## Ta5Sb4 (I4/m)
r²SCAN results
electrons per atom (filled shells, Ta 5d): 4.2
band centre from the Fermi level (filled shells, Ta 5d): -2.34 eV
electrons per atom (filled shells, Sb 5s): 1.6
band centre from the Fermi level (filled shells, Sb 5s): -9.92 eV
electrons per atom (filled shells, Sb 5p): 3.4
band centre from the Fermi level (filled shells, Sb 5p): -3.67 eV

## USc3Rb3S8 (R-3m)
r2SCAN+rVV10 results
electrons per atom (filled shells, Rb 4p): 6.0
band centre from the valence band top (filled shells, Rb 4p): -11.57 eV
electrons per atom (filled shells, Sc 3d): 1.6
electrons per atom (filled shells, U 6d): 2.4
electrons per atom (filled shells, U 5f): 2.9
band centre from the valence band top (filled shells, U 5f): -0.76 eV

## La$_{3}$Ni$_{8}$Rh (R$\bar{3}$m, rhombohedral)
r²SCAN results
electrons per atom (filled shells, La 5d): 2.5
band centre from the Fermi level (filled shells, La 5d): -2.85 eV
electrons per atom (filled shells, La 4f): 0.3
band centre from the Fermi level (filled shells, La 4f): -1.92 eV
electrons per atom (filled shells, Ni 3d): 8.8
band centre from the Fermi level (filled shells, Ni 3d): -1.88 eV

## La$_{11}$Co$_{5}$In (C2/m, monoclinic)
r²SCAN results
electrons per atom (filled shells, La 5d): 2.3
band centre from the Fermi level (filled shells, La 5d): -1.57 eV
electrons per atom (filled shells, La 4f): 0.2
band centre from the Fermi level (filled shells, La 4f): -1.36 eV
electrons per atom (filled shells, Co 3d): 7.9
band centre from the Fermi level (filled shells, Co 3d): -1.64 eV

## Ba4LuPt3O12 (C2/m)
r²SCAN results
electrons per atom (filled shells, Pt 5d): 7.6
band centre from the Fermi level (filled shells, Pt 5d): -4.08 eV
electrons per atom (filled shells, O 2p): 5.0
band centre from the Fermi level (filled shells, O 2p): -3.03 eV

## YPdAuSi$_{2}$ (I$\bar{4}$m2, tetragonal)
r²SCAN results
electrons per atom (filled shells, Y 4d): 2.1
band centre from the Fermi level (filled shells, Y 4d): -2.78 eV
electrons per atom (filled shells, Pd 4d): 9.3
band centre from the Fermi level (filled shells, Pd 4d): -3.72 eV
electrons per atom (filled shells, Au 5d): 9.5
band centre from the Fermi level (filled shells, Au 5d): -5.88 eV

## AcScNpO$_{6}$ (P$\bar{3}$1c, trigonal)
r2SCAN+U results
electrons per atom (filled shells, Np 6d): 1.6
band centre from the valence band top (filled shells, Np 6d): -3.30 eV
electrons per atom (filled shells, Np 5f): 3.5
band centre from the valence band top (filled shells, Np 5f): -1.44 eV
electrons per atom (filled shells, O 2p): 4.6
band centre from the valence band top (filled shells, O 2p): -2.13 eV

## La2RhZn16 (R3m)
r²SCAN results
electrons per atom (filled shells, La 5d): 3.2
band centre from the Fermi level (filled shells, La 5d): -2.05 eV
electrons per atom (filled shells, La 4f): 0.2
band centre from the Fermi level (filled shells, La 4f): -1.58 eV
electrons per atom (filled shells, Rh 4d): 8.8
band centre from the Fermi level (filled shells, Rh 4d): -2.17 eV

## BaMgPtAl (R3m, rhombohedral)
r²SCAN results
electrons per atom (filled shells, Ba 5p): 6.0
band centre from the Fermi level (filled shells, Ba 5p): -14.25 eV
electrons per atom (filled shells, Pt 5d): 9.3
band centre from the Fermi level (filled shells, Pt 5d): -3.40 eV
electrons per atom (filled shells, Al 3p): 2.8
band centre from the Fermi level (filled shells, Al 3p): -2.61 eV

## CaAcMg$_{2}$ (Fm$\bar{3}$m, cubic)
r²SCAN results
electrons per atom (filled shells, Ac 6d): 3.4
band centre from the Fermi level (filled shells, Ac 6d): -1.17 eV
electrons per atom (filled shells, Ac 5f): 0.3
band centre from the Fermi level (filled shells, Ac 5f): -0.83 eV

## Pt$_{7}$SnSb$_{2}$ (I4/mmm, tetragonal)
r²SCAN results
electrons per atom (filled shells, Sb 5s): 1.6
band centre from the Fermi level (filled shells, Sb 5s): -10.79 eV
electrons per atom (filled shells, Sb 5p): 3.3
band centre from the Fermi level (filled shells, Sb 5p): -4.97 eV

## InMo$_{2}$O$_{7}$F (P2/c, monoclinic)
r²SCAN results
electrons per atom (filled shells, In 5s): 0.4
band centre from the valence band top (filled shells, In 5s): -5.59 eV
electrons per atom (filled shells, In 5p): 0.6
band centre from the valence band top (filled shells, In 5p): -3.98 eV
electrons per atom (filled shells, Mo 4d): 3.3
band centre from the valence band top (filled shells, Mo 4d): -3.89 eV